DFT results

| compound | symmetry | functional | result |
|---|---|---|---|
| MnOs | P$\bar{6}$m2, no. 187 | r2SCAN | volume of the conventional unit cell 27.34 Å³; number of formula units Z 1 |
| CaPbZrHfO$_6$ | R3m, no. 160 | PBE | volume of the conventional unit cell (hexagonal axes, Z = 3) 436.2 Å³; volume per atom 14.54 Å³ |
| InGaAlAs3 | Cm | GFN1-xTB (tight binding) | volume of the conventional unit cell (Z = 2) 282.6 Å³ |
| ZrVSbO7 | P21/m | r2SCAN+rVV10 | volume of the conventional unit cell (Z = 2) 285.4 Å³ |
| NiTi$_2$ | P$\bar{3}$m1, no. 164 | MEAM (force field) | volume of the conventional unit cell 44.93 Å³; number of atoms in the cell 3 |
| pyrite-type GeN2 | Pa-3 | MS-PBEl | volume of the conventional unit cell (12 atoms) 103.4 Å³; volume per atom 8.615 Å³ |
| ThOsH$_6$ | R$\bar{3}$m, no. 166 | HSE06 | volume of the conventional unit cell (hexagonal axes, Z = 3) 204.5 Å³; volume per atom 8.520 Å³ |
| Hg$_5$ZnSe$_5$Te | P3, no. 143 | OFR2 | volume of the conventional unit cell (Z = 1) 344.6 Å³ |
| ZnIn2SiO6 | R-3 | PBEsol | volume of the conventional unit cell (hexagonal axes, Z = 3) 316.1 Å³; volume per atom 10.54 Å³ |
| PdNi$_2$Al$_3$ | P4/mmm, no. 123 | SevenNet-l3i5 (machine-learned potential) | volume of the conventional unit cell (6 atoms) 77.34 Å³; volume per atom 12.89 Å³ |
| CoCu | Fd-3m | MEAM (force field) | volume of the conventional unit cell (32 atoms) 371.5 Å³ |
| Ca$_3$Sn$_2$PbTe$_6$ | C2/m, no. 12 | HSE06 | volume of the conventional unit cell (Z = 2) 787.3 Å³; volume per atom 32.81 Å³ |